Calculated properties

| formula | space group | functional | Y 4d orbital occupancy per atom | Zn 3d orbital occupancy per atom | DOS-weighted average of E − E_VBM over occupied Zn 3d states [eV] | In 5s orbital occupancy per atom | DOS-weighted average of E − E_VBM over occupied In 5s states [eV] | In 5p orbital occupancy per atom |
|---|---|---|---|---|---|---|---|---|
| InZnYTe₃ | Pnma | r²SCAN+rVV10 | 1.9 | 10 | -7.42 | 1.9 | -3.49 | 1.1 |